Computed values

Crystal & Symmetry & Case & Theory & Remark & Result \\
\hline
beta-gallia & - & Fe$_{Ga}$–C$_{O}$ center & DFT-HSE06 & - & net spin magnetic moment m$_{s}$ at defect charge +3 4 μ_B; net spin magnetic moment m$_{s}$ at defect charge +1 4 μ_B; net spin magnetic moment m$_{s}$ at defect charge 0 5 μ_B; net spin magnetic moment m$_{s}$ at defect charge -1 4 μ_B \\
Hf2In3 & Fdd2 & - & DFT-r2SCAN & - & mean atoms-in-molecules (AIM) charge on Hf 1.09 e; mean atoms-in-molecules (AIM) charge on In -0.72 e \\
Pd4PtAg & Fddd & - & DFT-r2SCAN & - & Pt atomic magnetic moment μ(Pt) 0.41 μ_B \\
a-SiGeO$_{x}$ (Si:Ge = 57:43) & - & - & DFT-r2SCAN & a learned potential made the glass & static k value 4.469 \\
Ba2ZnO3 & C2/c & Ba vacancy, site 8f at 0.23 0.21 0.35 & r2SCAN with HSE06 band edges & further charges may be stable & trap level E$_{t}$ − E$_{v}$ (−1/−2) 0.95 eV; trap depth E$_{c}$ − E$_{t}$ (−1/−2) 3.46 eV \\
Bi$_{4}$Mg$_{4}$Ni$_{5}$ & R3m, #160 & - & DFT-r2SCAN & - & average interband ε₂ between 800 and 2500 nm 23 \\
IrIn₆Se₂S & No. 1 & - & r2SCAN+rVV10 & - & bulk modulus B$_{0}$ 41 GPa \\
BiNaTe$_{2}$ & R$\bar{3}$m, #166 & - & DFT-r2SCAN & - & high-frequency relative permittivity 11.98 \\
GeOTi$_{3}$ & Cmcm, #63 & on the lattice of Zr3GeO & PBEsol+DMFT & - & largest local d moment surviving at long times in the paramagnet 0.261 μ_B; largest instantaneous d-shell magnetic moment 1.665 μ_B; quasiparticle mass renormalisation 1.374 \\
amorphous Ta51Si29La15Hf5 oxide & - & - & DFT-r2SCAN & a learned potential made the glass & static k value 13.456 \\
Al3B3As4Sb2 & P3m1 & -0.75% biaxial strain in the (0001) plane & DFT-r2SCAN & - & lowest q = 0 optical phonon frequency ν$_{opt}$ (minus sign if imaginary) 43.39 1/cm \\
CoMn$_{2}$NbO$_{6}$ & P1, #1 & - & CHGNet 0.3.0 (machine-learned potential) & - & bulk modulus B$_{0}$ 102 GPa \\
olivine-type CaGaO$_{4}$Y & Pnma, #62 & - & DFT-r2SCAN & - & Ca-projected ⟨ω$_{ph}$⟩ 241 1/cm; Y-projected ⟨ω$_{ph}$⟩ 184 1/cm; Ga-projected ⟨ω$_{ph}$⟩ 250 1/cm; O-projected ⟨ω$_{ph}$⟩ 422 1/cm \\
MoSeS (molybdenum sulfide selenide) & P$\bar{3}$m1, #164 & - & r2SCAN+SOC & The undoped crystal's own electrons and holes change the coefficient by 10 μV/K or more up to 10¹⁹ per cm³ at 900 K, and the second set's often at heavier doping and lower temperature too. Those values hang on the gap, and on giving electrons and holes the same relaxation time. r2SCAN usually makes a gap too narrow. HSE06 gives these bands a gap of 1.29 eV & undoped Seebeck coefficient α at 600 K (scattering rate ∝ DOS) 536 μV K⁻¹; undoped Seebeck coefficient α at 900 K (scattering rate ∝ DOS) 421 μV K⁻¹ \\
CuSiSr & P4/nmm, #129 & on the lattice of SrIrSi & DFT-HSE06 & - & electronic DOS in a window of about ±0.2 eV centered on the Fermi energy 0.326 states/eV per atom \\
As$_{5}$B$_{4}$Ga & Cm, #8 & - & DFT-r2SCAN & - & density 5.307 g/cm3; nearest-neighbor distance averaged over all atoms 2.108 Å; lattice parameter along the a axis 11.61 Å; unit-cell parameter b 3.491 Å; c 8.610 Å; lattice angle β of the conventional cell 119.1 ° \\